Calculated properties

With r2SCAN, we obtain for orthorhombic Al$_2$SiO$_4$F$_2$ (Fdd2) a volume of the conventional unit cell (72 atoms) of 703.4 Å³.

With PBE+U, we obtain for cubic sodium tungsten bronze (NaWO$_3$) a unit cell volume of 59.75 Å³ and a number of formula units Z of 1.

With r2SCAN, we obtain for RbBr5 (P4/nbm) a volume of the conventional unit cell (Z = 2) of 412.2 Å³.

Calculations on monoclinic YSc$_5$N$_6$ (P2/m) with PET-MAD-S 1.6+D3(BJ) (machine-learned potential) yield a volume of the unit cell of 140.2 Å³ and a number of atoms in the cell of 12.

Calculations on tetragonal Sr$_2$AlBiO$_6$ (P4/mmm) with PBEsol yield a volume of the conventional unit cell (10 atoms) of 128.9 Å³ and a volume per atom of 12.89 Å³.

Calculations on HfRuIrAl (F-43m) with r2SCAN yield a unit cell volume (Z = 4) of 243.2 Å³.

Calculations on tetragonal Hf$_2$CuAs$_4$ (P$\bar{4}$m2) with PBEsol yield a unit cell volume (Z = 1) of 124.2 Å³.

With GFN1-xTB (tight binding), we obtain for NbMoSe3S (P3m1) a cell volume (Z = 1) of 109.3 Å³.

With r2SCAN+rVV10, we obtain for AuSbO (P-1) a cell volume of 1344 Å³ and a number of atoms in the cell of 72.

With OFR2, we obtain for KAuTeSe2 (C2/c) a unit cell volume (20 atoms) of 583.0 Å³.

Calculations on monoclinic TiTaO$_4$ (P2$_1$/c) with r2SCAN+U yield a unit cell volume (Z = 2) of 137.2 Å³ and a volume per atom of 11.43 Å³.

With r2SCAN, we obtain for trigonal Ag$_2$Bi$_3$ (P$\bar{3}$m1) a conventional cell volume of 137.6 Å³ and a number of formula units Z of 1.

Calculations on Sn3ZnO4 (C2/m) with rev-vdW-DF2 yield a volume of the conventional unit cell of 580.7 Å³, a number of atoms in the cell of 32 and a volume per atom of 18.15 Å³.

Calculations on Cs3OBr (Pm-3m) with MACE-MPA-0 (machine-learned potential) yield a cell volume of 200.4 Å³ and a number of atoms in the cell of 5.

Calculations on defect chalcopyrite zinc indium telluride with r2SCAN+rVV10 yield a volume of the conventional unit cell (Z = 2) of 467.6 Å³.

Calculations on trigonal CsMnVF$_6$ (P$\bar{3}$1c) with PBEsol yield a unit cell volume of 330.3 Å³ and a number of formula units Z of 2.

Calculations on monoclinic K$_2$PaTe$_3$ (C2/m) with r2SCAN+rVV10 yield a volume of the conventional unit cell of 907.0 Å³ and a number of formula units Z of 4.

With LDA, we obtain for CdZnS2 (R3m) a cell volume (hexagonal axes) of 257.2 Å³ and a number of formula units Z of 3.

Calculations on monoclinic MgZn$_2$Se$_3$ (Cm) with r2SCAN yield a volume of the conventional unit cell of 573.8 Å³ and a number of formula units Z of 4.

With PBE+D3(BJ), we obtain for trigonal TiVS$_2$Te$_2$ (P3m1) a conventional cell volume of 125.9 Å³, a number of atoms in the cell of 6 and a volume per atom of 20.98 Å³.

Calculations on cubic Rb$_2$NaNF$_6$ (Fm$\bar{3}$m) with r2SCAN yield a cell volume (40 atoms) of 557.4 Å³.

With r2SCAN, we obtain for post-perovskite magnesium metagermanate a volume of the unit cell of 181.9 Å³ and a number of formula units Z of 4.

Calculations on monoclinic Ca$_2$CuGe$_2$ (C2/m) with r2SCAN yield a cell volume of 424.5 Å³ and a number of atoms in the cell of 20.

With BEEF-vdW, we obtain for As3PSe6 (Pm) a volume of the unit cell of 266.0 Å³, a number of atoms in the cell of 10 and a volume per atom of 26.60 Å³.

With r2SCAN, we obtain for HoGaAl (P-6m2) a unit cell volume of 60.30 Å³ and a number of atoms in the cell of 3.

Calculations on PbCuOS (Pmmm) with MACE-MPA-0 (machine-learned potential) yield a unit cell volume of 74.40 Å³ and a number of atoms in the cell of 4.

Calculations on KLiSrCl4 (P21/m) with r2SCAN+rVV10 yield a volume of the conventional unit cell of 363.7 Å³ and a number of atoms in the cell of 14.

Calculations on tetragonal Cr$_3$Rh$_4$ (I4/mmm) with PBEsol yield a cell volume V (Z = 2) of 176.7 Å³ and a volume per atom of 12.62 Å³.

Calculations on η-AuSn$_4$ (Ccce) with r2SCAN yield a conventional cell volume of 510.1 Å³ and a number of formula units Z of 4.

Calculations on orthorhombic HfZr$_2$Pt$_4$Bi$_4$ (Ama2) with r2SCAN yield a cell volume V of 1081 Å³ and a number of atoms in the cell of 44.

Calculations on orthorhombic K$_2$B$_2$S$_5$ (Aea2) with HSE06 yield a volume of the conventional unit cell of 1208 Å³ and a number of atoms in the cell of 36.

With r2SCAN, we obtain for Al1 Bi1 Cu6 (Pmm2) a cell volume of 112.3 Å³ and a number of formula units Z of 1.